Computed values

Q: What does DFT (r2SCAN) give for rhombohedral Sc₈P₃OS₃ [R3̄m]?
A: The volume is 18 Å³ per atom.

Task: estimate the DFT (r2SCAN) result for orthorhombic IrAsS [Pca2₁].
Answer: hole mass (along a) 0.75 m_e, hole mass (along c) 0.76 m_e and hole mass (along b) 0.85 m_e

Task: estimate the r2SCAN+U result for Mg2ZnNiO4 [P2/m].
Answer: energy above hull 35 meV/atom and density 5.25 g/cm³

Q: What does r2SCAN+rVV10 give for the (100) surface of monoclinic niobium tetrachloride (NbCl₄) [C2/m] (top layer Cl, then Cl and 2 Cl)?
A: The outer atoms move out from slab middle (Cl) is 0.02 Å.